RbAg15Ga16Se24S8 in P1, triclinic; DFT-HSE06; unit-cell volume (64 atoms): 1575 Å³